compound & space group & theory & remark & result \\
\hline
Fe-Ni-Ag compound FeNi$_{2}$Ag & R$\bar{3}$m & EAM (force field) & - & lowest zone-center optical phonon frequency (negative if imaginary) 55.03 1/cm \\
Ag (111) (Fm$\bar{3}$m) deposited on Ca$_{2}$Sn (001) (Pnma) & - & r2SCAN+rVV10 & this method failed a lab check: work of separation & separation work 1.45 J/m² \\